- chromium iridium cobalt silicide (Cr4IrCoSi2) (space group P-4m2, no. 115): GGA-PBEsol (remark: doubtful) enthalpy of formation -0.26 eV per atom
- ScZr2Cu3 (space group Cmmm): r²SCAN on-site magnetic moment m_Sc 0.06 μ_B
- Be2Sn2As3P (space group C2, no. 5): r²SCAN (remark: signs depend on the cell's orientation) electronic contribution to the Pockels coefficient r61 -1.00 pm/V, electronic contribution to the Pockels coefficient r43 1.21 pm/V, electronic contribution to the Pockels coefficient r41 0.71 pm/V, electronic contribution to the Pockels coefficient r32 1.22 pm/V, electronic contribution to the Pockels coefficient r12 -1.06 pm/V, electronic contribution to the Pockels coefficient r52 0.78 pm/V
- lithium barium zinc silicide (Li2BaZn2Si2) (space group R-3m, no. 166): r²SCAN Zn-site field-gradient asymmetry parameter 0.00, magnitude of C_Q(Zn) 29.7 MHz, Zn NQR frequency ν_NQR (highest line) 8.91 MHz, silicon electric field gradient (V_zz) -0.79 ×10²¹ V/m², Si-site field-gradient asymmetry parameter 0.00
- HfZnIn intermetallic (space group P63/mmc, no. 194): r²SCAN rigidity modulus 66.6 GPa, elastic modulus 166 GPa, Poisson's coefficient ν 0.25, theoretical density 10.5 g cm⁻³, bulk modulus (K) 111 GPa, universal elastic anisotropy (A_U) 0.15
- iron chloride (Fe3Cl8) (space group C2/m, no. 12): HSE computed energy band gap 2.61 eV
- BeCdSi2As4 (space group I-4, no. 82), Al at the Si position: the study of a defect (r2SCAN, against HSE06's band edges) ΔE_f of the defect at midgap under optimal growth conditions for its formation -0.24 eV
- vanadium nickel sulfide (V3NiS6) (space group R-3, no. 148): r²SCAN lattice constant a 5.924 Å, unit-cell parameter c 16.77 Å, theoretical density 3.947 g cm⁻³, mean nearest-neighbor separation 2.365 Å
- AlP/GaP on AlP(001): HSE06+SOC conduction band lineup (GaP measured from AlP) 0.533 eV, valence band lineup (AlP measured from GaP) -0.634 eV, computed band gap E_g of AlP 2.250 eV, computed band gap E_g of GaP 2.149 eV [observed: the interface of AlP with GaP (zincblende): valence band offset 0.55 eV (GaP's edge is the higher)]
- barium nitride (Ba3N2) (space group R-3c, no. 167): r²SCAN bulk modulus B 44 GPa
- calcium nickel oxide (CaNiO3) (space group Pm-3m, no. 221): r²SCAN (remark: doubtful) density of electronic states g(E) within roughly 0.2 eV on either side of the Fermi level 0.597 states/eV per atom, largest atomic spin magnetic moment 0.601 μ_B, spin polarisation in the vicinity of the Fermi level -69.97 %
- Rb2ZnSi2O6 (space group C2221, no. 20): r²SCAN avg. Bader vol. (Rb) 24.9 Å^3, avg. Bader vol. (Zn) 11.0 Å^3, avg. Bader vol. (Si) 2.8 Å^3, avg. Bader vol. (O) 16.6 Å^3
- PbCaF4 (space group P4/mmm): GGA-PBEsol (remark: doubtful) effective mass of electrons 0.84 mₑ
- Zn5GaAl6 intermetallic (space group P2/m, no. 10): r²SCAN occupation n_3d per Zn atom 9.9, band center ε_3d − E_F of occupied Zn states -7.99 eV, occupation n_4s per Ga atom 1.2, band center ε_4s − E_F of occupied Ga states -6.13 eV, occupation n_4p per Ga atom 2.4, band center ε_4p − E_F of occupied Ga states -4.62 eV
- magnesium nickel sulfide (MgNi3S4) (space group P-43m, no. 215): MACE-MPA-0 (machine-learned potential) frequency of the lowest Γ-point optical mode (negative values denote imaginary frequencies) 87.68 1/cm
- strontium zinc oxide (SrZn2O3) (space group Immm, no. 71), at a temperature of 300 K: r²SCAN Λ_median of heat-carrying phonons 16 nm, median heat-carrier speed 3.1 km/s, median lifetime of heat-carrying phonons 5.0 ps
- TaWRu4Ag2 (space group C2/m): PET-MAD-S 1.6 (machine-learned potential) frequency of the lowest Γ-point optical mode (negative values denote imaginary frequencies) -62.26 1/cm
- rhodium bismuth telluride (Rh3Bi2Te2) (space group P21/c, no. 14): r²SCAN occupation n_5s per Te atom 1.8, band center ε_5s − E_F of occupied Te states -12.16 eV, occupation n_5p per Te atom 4.0, band center ε_5p − E_F of occupied Te states -4.04 eV
- RhPdPt6 intermetallic (space group P4/mmm, no. 123): r2SCAN+SOC magnetocrystalline anisotropy energy per unit volume -2.08 MJ/m³, anisotropy energy E_ani -1.6 meV per magnetic atom, spin-only saturation magnetization μ₀M_s 0.39 T
- indium niobium oxide (InNb3O9) (space group P21, no. 4): r²SCAN C44 25.0 GPa, C55 99.5 GPa, C66 14.8 GPa, C15 -13.2 GPa, C25 -4.7 GPa, C35 -35.4 GPa
- Ca6Bi2AsP (space group P21/c, no. 14), H at an interstitial site: HSE ε(+/-) − E_v 0.54 eV, E_c − ε(+/-) 0.83 eV
- CaMg2CuAu4 intermetallic (space group R-3m, no. 166): r²SCAN enthalpy of formation -0.50 eV per atom
- strontium osmium oxide (Sr7Os4O19) (space group C2/m, no. 12), recoil-free γ-ray resonance absorption by osmium-189: r²SCAN average isomer shift relative to a ¹⁸⁹Ir source -0.97 mm/s
- pyrite-type GeN2 (space group Pa-3, no. 205), Ge vacancy, in equilibrium with the host's decomposition products: r2SCAN with HSE06 band edges formation energy for E_F in the middle of the band gap 3.47 eV